rock-salt YSe | PBEsol | cell volume V (Z = 4) 184.2 Å³
Sc3CoC4H (Immm) | r²SCAN | cell volume (18 atoms) 178.6 Å³